DFT results

SnZn$_{3}$Ag$_{4}$Ba$_{2}$ in #115 / r2SCAN / absorption cross section per unit volume of a small sphere in water from 400 to 700 nm 25 μm²/μm³ / absorption cross section per unit volume of a small sphere in water from 700 to 1350 nm 4.0 μm²/μm³
Si2(CN2)N2 in Aea2, N vacancy, site 8b at 0.03 0.09 0.06 / DD-RSH-CAM (remark: further charges may be stable) / spectral width of the emission at T = 300 K (h⁺ capture, initial q = 0) 0.90 eV
Ba2Cu2HfS5 in C2/m, electrons / r2SCAN+SOC (remark: The undoped crystal's own electrons and holes change the coefficient by 10 μV/K or more up to 10¹⁹ per cm³ at 600 K and up to 10¹⁹ at 900 K, and the second set's often at heavier doping and lower temperature too. Those values hang on the gap, and on giving electrons and holes the same relaxation time. r2SCAN usually makes a gap too narrow. HSE06 gives these bands a gap of 1.07 eV) / thermoelectric power at 300 K and a carrier density of 1e+18 cm⁻³ -454 μV K⁻¹ / thermoelectric power at 300 K and a carrier density of 1e+19 cm⁻³ -262 μV K⁻¹ / thermoelectric power at 300 K and a carrier density of 1e+20 cm⁻³ -106 μV K⁻¹ / thermoelectric power at 300 K and a carrier density of 1e+21 cm⁻³ -30 μV K⁻¹
RhLaAsF in #129 / PBEsol / elastic stiffness coefficient c$_{33}$ 158.1 GPa / elastic stiffness coefficient c$_{44}$ 72.78 GPa / Voigt-Reuss-Hill Poisson ratio ν$_{VRH}$ 0.273 / polycrystalline longitudinal sound velocity 5.110 km/s / transverse acoustic velocity v$_{T}$ in polycrystalline form 2.855 km/s / θ$_{D}$^el 366.1 K